DFT results

When La2GeMoO8 in I-4, No. 82 is calculated with r2SCAN (remark: signs depend on the cell's orientation), the Pockels tensor component r41 is -3.62 pm/V, the Pockels tensor component r63 is -2.99 pm/V, the Pockels tensor component r51 is -0.60 pm/V and the Pockels tensor component r13 is -0.37 pm/V. When ordered Ga0.875Al0.125As in F-43m, No. 216 is calculated with r2SCAN (remark: signs depend on the cell's orientation), the Pockels tensor component r41 is 2.13 pm/V. We ran r2SCAN on calcium bismuth tantalate (CaBi2Ta2O9) in Cmc21, No. 36 (remark: signs depend on the cell's orientation) and found that its Pockels tensor component r33 is 11.4 pm/V, its Pockels tensor component r23 is 11.1 pm/V, its Pockels tensor component r42 is 10.2 pm/V, its Pockels tensor component r51 is -2.69 pm/V and its Pockels tensor component r13 is 1.30 pm/V. We ran r2SCAN and r2SCAN+rVV10 on MoTeSe in R3m, No. 160 (remark: signs depend on the cell's orientation) and found that its Pockels tensor component r33 is 8.00 pm/V, its Pockels tensor component r51 is 0.37 pm/V, its Pockels tensor component r13 is 0.25 pm/V and its Pockels tensor component r22 is -0.07 pm/V. We ran r2SCAN on Ag2BiAlS4 in Pmn21 (remark: signs depend on the cell's orientation) and found that its Pockels tensor component r51 is 5.43 pm/V, its Pockels tensor component r13 is 2.16 pm/V, its Pockels tensor component r42 is 1.80 pm/V, its Pockels tensor component r23 is 1.43 pm/V and its Pockels tensor component r33 is -0.35 pm/V. We ran r2SCAN and r2SCAN+rVV10 on CH3NH3AsO2·H2O in P21, No. 4 (remark: signs depend on the cell's orientation) and found that its Pockels tensor component r22 is -0.85 pm/V, its Pockels tensor component r63 is -0.43 pm/V, its Pockels tensor component r43 is 0.30 pm/V, its Pockels tensor component r32 is 0.26 pm/V, its Pockels tensor component r52 is -0.24 pm/V and its Pockels tensor component r12 is 0.22 pm/V. We ran r2SCAN and r2SCAN+rVV10 on Tl3AsSe3 in R3m (remark: signs depend on the cell's orientation) and found that its Pockels tensor component r51 is 5.69 pm/V, its Pockels tensor component r33 is 4.14 pm/V, its Pockels tensor component r13 is 4.00 pm/V and its Pockels tensor component r22 is 0.31 pm/V. We ran r2SCAN and r2SCAN+rVV10 on AgIn3Se5 in P1 (remark: signs depend on the cell's orientation) and found that its Pockels tensor component r22 is -0.66 pm/V, its Pockels tensor component r12 is 0.58 pm/V, its Pockels tensor component r33 is -0.37 pm/V, its Pockels tensor component r11 is -0.21 pm/V, its Pockels tensor component r43 is -0.19 pm/V and its Pockels tensor component r32 is -0.15 pm/V. When Ag4CdGe2S7 in Cc, No. 9 is calculated with r2SCAN (remark: signs depend on the cell's orientation), the Pockels tensor component r42 is 1.74 pm/V, the Pockels tensor component r23 is 1.61 pm/V, the Pockels tensor component r53 is -1.40 pm/V and the Pockels tensor component r31 is -0.59 pm/V. When KYGeS4 in P21, No. 4 is calculated with r2SCAN and r2SCAN+rVV10 (remark: signs depend on the cell's orientation), the Pockels tensor component r63 is -0.22 pm/V and the Pockels tensor component r41 is 0.00 pm/V. We ran r2SCAN on ScGaO3 in P63cm (remark: signs depend on the cell's orientation) and found that its Pockels tensor component r33 is -1.41 pm/V, its Pockels tensor component r51 is 0.61 pm/V and its Pockels tensor component r13 is 0.10 pm/V. When Mg2Ge2As3P in C2, No. 5 is calculated with r2SCAN (remark: signs depend on the cell's orientation), the Pockels tensor component r52 is -2.38 pm/V and the Pockels tensor component r22 is -0.37 pm/V. We ran r2SCAN on AgZn2BO4 in I-42m, No. 121 (remark: signs depend on the cell's orientation) and found that its Pockels tensor component r63 is -2.22 pm/V and its Pockels tensor component r41 is -2.05 pm/V. When Lu5Y3O12 in I212121 is calculated with r2SCAN (remark: signs depend on the cell's orientation), the Pockels tensor component r41 is -0.14 pm/V, the Pockels tensor component r63 is -0.08 pm/V and the Pockels tensor component r52 is -0.07 pm/V. When potassium monophosphide (KP) in P212121, No. 19 is calculated with r2SCAN and r2SCAN+rVV10 (remark: signs depend on the cell's orientation), the Pockels tensor component r41 is 0.96 pm/V, the Pockels tensor component r63 is 0.65 pm/V and the Pockels tensor component r52 is 0.41 pm/V. We ran r2SCAN on Zr2TiSnO8 in P2, No. 3 (remark: signs depend on the cell's orientation) and found that its Pockels tensor component r22 is -6.11 pm/V, its Pockels tensor component r43 is -3.04 pm/V, its Pockels tensor component r32 is -2.43 pm/V, its Pockels tensor component r61 is -2.13 pm/V, its Pockels tensor component r12 is -1.75 pm/V and its Pockels tensor component r41 is -0.45 pm/V. When Ga3AsTe2Se in Cm is calculated with r2SCAN and r2SCAN+rVV10 (remark: signs depend on the cell's orientation), the Pockels tensor component r11 is -1.65 pm/V, the Pockels tensor component r33 is -1.39 pm/V, the Pockels tensor component r13 is -0.65 pm/V and the Pockels tensor component r51 is -0.64 pm/V. We ran r2SCAN and r2SCAN+rVV10 on LiBrO4·3H2O in P63mc, No. 186 (remark: signs depend on the cell's orientation) and found that its Pockels tensor component r33 is -1.85 pm/V, its Pockels tensor component r13 is 1.36 pm/V and its Pockels tensor component r51 is 1.06 pm/V. When Ag5AuF4 in Cm, No. 8 is calculated with r2SCAN (remark: signs depend on the cell's orientation), the Pockels tensor component r62 is 0.80 pm/V, the Pockels tensor component r51 is 0.44 pm/V, the Pockels tensor component r13 is -0.24 pm/V and the Pockels tensor component r42 is 0.21 pm/V. We ran r2SCAN and r2SCAN+rVV10 on MgSnAsP in I212121, No. 24 (remark: signs depend on the cell's orientation) and found that its Pockels tensor component r63 is -3.31 pm/V, its Pockels tensor component r41 is -3.21 pm/V and its Pockels tensor component r52 is -3.01 pm/V. When 27R-carborundum is calculated with r2SCAN (remark: signs depend on the cell's orientation), the Pockels tensor component r51 is 0.27 pm/V, the Pockels tensor component r13 is 0.26 pm/V, the Pockels tensor component r33 is -0.11 pm/V and the Pockels tensor component r22 is -0.05 pm/V. When hexagonal barium diiodide is calculated with r2SCAN and r2SCAN+rVV10 (remark: signs depend on the cell's orientation), the Pockels tensor component r11 is 0.82 pm/V. We ran r2SCAN on Ba2Sc2O5 in Ima2, No. 46 (remark: signs depend on the cell's orientation) and found that its Pockels tensor component r33 is -2.73 pm/V, its Pockels tensor component r13 is 2.23 pm/V, its Pockels tensor component r51 is 1.87 pm/V, its Pockels tensor component r42 is 0.96 pm/V and its Pockels tensor component r23 is 0.82 pm/V. When Be4TeO7 in F-43m, No. 216 is calculated with r2SCAN (remark: signs depend on the cell's orientation), the Pockels tensor component r41 is -0.60 pm/V. When Al5Sb3Se3 in Pmm2, No. 25 is calculated with r2SCAN and r2SCAN+rVV10 (remark: signs depend on the cell's orientation), the Pockels tensor component r13 is -1.64 pm/V, the Pockels tensor component r42 is 1.54 pm/V, the Pockels tensor component r51 is -1.52 pm/V, the Pockels tensor component r23 is 1.48 pm/V and the Pockels tensor component r33 is -0.54 pm/V. We ran r2SCAN and r2SCAN+rVV10 on Mg2HgSe3 in Cc, No. 9 (remark: signs depend on the cell's orientation) and found that its Pockels tensor component r42 is -2.98 pm/V, its Pockels tensor component r13 is -2.13 pm/V, its Pockels tensor component r31 is -1.30 pm/V and its Pockels tensor component r53 is 0.66 pm/V. We ran r2SCAN and r2SCAN+rVV10 on Ba3Sb2P in P-62m (remark: signs depend on the cell's orientation) and found that its Pockels tensor component r11 is 1.75 pm/V. We ran r2SCAN and r2SCAN+rVV10 on Ag2CuVTe4 in P-42m, No. 111 (remark: signs depend on the cell's orientation) and found that its Pockels tensor component r41 is 0.38 pm/V and its Pockels tensor component r63 is -0.28 pm/V.